First-principles data

Task: estimate the PBE+D3 result for YAB (yttrium aluminum borate) (No. 155).
Answer: unit-cell volume (hexagonal axes) 545.4 Å³, number of atoms in the cell 60 and volume per atom 9.090 Å³